DFT results

With r²SCAN+rVV10, we obtain for Cd2ZnTe3 (Cmc21, orthorhombic) a total magnetic moment of 0.00 μB per formula unit. With DFT-r2SCAN, we obtain for NaCa5Nb6O19 (C2, monoclinic) a total magnetic moment of 0.00 μB per formula unit. Calculations on InSnF3 (Cm, monoclinic) with r²SCAN+rVV10 yield a total magnetic moment of 0.00 μB per formula unit. With DFT-PBEsol, we obtain for TiCo4Al3 (I4/mmm, tetragonal) (remark: other calculations of this phase find no net moment) a total magnetic moment of 0.90 μB per formula unit.